Calculated properties

## Ca2NiGe3 (space group Pmm2, #25)
DFT (r2SCAN) results
C11: 128 GPa
C12: 27.1 GPa
C13: 75.7 GPa
C22: 93.9 GPa
C23: 15.4 GPa
C33: 161 GPa

## SrLa7Cu3ZnO16 (space group P1, #1)
DFT (r2SCAN) results
C45: -1.0 GPa
C46: -0.7 GPa
C56: -7.3 GPa

## La5S6 (space group C2/m, #12)
r2SCAN+rVV10 results
C46: 21.6 GPa

## ZnInAsTe (space group R3m, #160)
r2SCAN+rVV10 and r2SCAN results
C11: 97.9 GPa
C12: 38.6 GPa
C13: 31.5 GPa
C33: 103 GPa
C44: 21.6 GPa
C14: -8.2 GPa

## FeCoNi6 (space group P4/mmm, #123)
DFT (r2SCAN) results
C11: 371 GPa
C12: 94.1 GPa
C13: 172 GPa
C33: 300 GPa
C44: 136 GPa
C66: 67.1 GPa

## Ni2CuSi (space group Fm-3m)
DFT (r2SCAN) results
C11: 223 GPa
C12: 216 GPa
C44: 114 GPa

## GaRuF6 (space group R-3)
DFT (r2SCAN) results
C15: -10.3 GPa

## Ca8RhAg2 (space group C2/m, #12)
DFT (r2SCAN) results
C46: -0.3 GPa

## MnC6O6N2H6S2F6 (space group P-1, #2)
r2SCAN+U+rVV10 results
C24: 1.2 GPa
C25: 4.8 GPa
C26: 7.2 GPa
C34: -3.8 GPa
C35: 1.3 GPa
C36: -2.7 GPa

## ScMgRh4In2 (space group P4/mmm)
DFT (r2SCAN) results
C11: 270 GPa
C12: 91.4 GPa
C13: 116 GPa
C33: 245 GPa
C44: 88.0 GPa
C66: 68.9 GPa

## CaMg3Ni (space group Cmmm, #65)
DFT (r2SCAN) results
C44: 35.0 GPa
C55: 39.8 GPa
C66: 20.2 GPa

## YCoAg (space group Cmcm, #63)
DFT (r2SCAN) results
C44: 21.8 GPa
C55: 46.3 GPa
C66: 24.4 GPa

## Sr2ZnMoO6 (space group Fm-3m)
DFT (r2SCAN) results
C11: 234 GPa
C12: 111 GPa
C44: 81.1 GPa

## Tm2AlSi2 (space group Immm)
DFT (r2SCAN) results
C11: 187 GPa
C12: 64.9 GPa
C13: 57.3 GPa
C22: 138 GPa
C23: 65.1 GPa
C33: 196 GPa

## C4H7ONICl (space group P-1, #2)
r2SCAN+rVV10 results
C24: 1.8 GPa
C25: -2.2 GPa
C26: -1.6 GPa
C34: 1.3 GPa
C35: -3.3 GPa
C36: -3.9 GPa

## Li2PaWO6 (space group P-1, #2)
DFT (r2SCAN) results
C11: 205 GPa
C12: 71.5 GPa
C13: 98.9 GPa
C22: 203 GPa
C23: 113 GPa
C33: 245 GPa